DFT results

When YScIn2N4 [I-4m2] is calculated with GGA-PBEsol, the formation energy is -0.9 eV per atom.

When Mg substituting for Na (Mg_Na) in Cl6 Dy1 Na3 [P2₁/c, no. 14] (2a site, fractional coordinates 0, 0, 0, growth limit where the defect forms most readily) is calculated with r²SCAN+rVV10 with HSE06 band edges (remark: further charges may be stable), the formation energy with Fermi level in mid gap is -0.97 eV.